First-principles data

Ba2HfO6Ti (P4mm, no. 99), n-type carriers | r²SCAN+SOC | thermopower at 900 K for a doping level of 1e+18 cm⁻³: -672 uV/K | thermopower at 900 K for a doping level of 1e+19 cm⁻³: -474 uV/K | thermopower at 900 K for a doping level of 1e+20 cm⁻³: -281 uV/K | thermopower at 900 K for a doping level of 1e+21 cm⁻³: -126 uV/K
Ba2Se4Zr (I4/mmm, no. 139) | r²SCAN+rVV10 | shear modulus: 26.0 GPa | modulus of elasticity: 67.0 GPa | negative ratio of transverse to axial strain: 0.29 | theoretical density: 5.18 g/cm3 | bulk modulus: 53.2 GPa | A^U: 0.74